[SCAN] chalcopyrite CdGeAs2: unit cell volume = 402.2 Å³, number of atoms in the cell = 16, volume per atom = 25.14 Å³
[r²SCAN+D4] TeClF5 [#31]: volume of the conventional unit cell (14 atoms) = 257.0 Å³
[DFT-PBEsol] HfZrO4 [#14]: unit cell volume = 151.1 Å³, number of atoms in the cell = 12
[DFT (r2SCAN)] BaSrZnP2 [#36]: conventional cell volume (20 atoms) = 539.2 Å³, volume per atom = 26.96 Å³
[DFT (r2SCAN)] NaMoBr4 [I41md]: unit-cell volume = 685.4 Å³, number of formula units Z = 4
[DFT (r2SCAN)] LiSc2Pb [I4/mmm]: cell volume (8 atoms) = 175.8 Å³, volume per atom = 21.98 Å³
[PBE+D3(BJ)] Ca4BiI5 [#139]: volume of the unit cell (Z = 2) = 816.5 Å³
[DFT (LDA)] Sn3Si4C3 [Cm]: volume of the unit cell (20 atoms) = 315.4 Å³
[DFT-PBEsol] Cu6Hf2TaAs6 [#162]: unit cell volume = 246.4 Å³, number of formula units Z = 1
[DFT (r2SCAN)] Pd4CoNi3Ge4 [#121]: cell volume V = 323.4 Å³, number of formula units Z = 2, volume per atom = 13.47 Å³
[DFT (r2SCAN)] YSc2GaN [#123]: volume of the conventional unit cell = 91.24 Å³, number of formula units Z = 1
[PET-OMAD-S (machine-learned potential)] RbCuTe3 [C2/c] (remark: doubtful: it relaxed to a cell whose proportions differ from the given one's by over 8%): unit-cell volume = 621.7 Å³, number of atoms in the cell = 20
[r²SCAN+rVV10] In2Sb2Se5 [P-3m1]: unit cell volume = 235.0 Å³, number of formula units Z = 1
[DFT (r2SCAN)] CdIn2S4 [Fd-3m]: cell volume (56 atoms) = 1302 Å³, volume per atom = 23.25 Å³
[DFT (r2SCAN)] Pt2CoNi4Al7 [#6]: unit cell volume (14 atoms) = 174.7 Å³, volume per atom = 12.48 Å³
[DFT (r2SCAN)] calcite-type TiBO3 [#167]: cell volume V (hexagonal axes) = 282.0 Å³, number of atoms in the cell = 30, volume per atom = 9.400 Å³